InBaO3 in Pm-3m, no. 221 was studied in DFT (r2SCAN) (remark: has imaginary modes; without LO-TO splitting), where its highest optical phonon frequency at Γ equals 595 cm-1.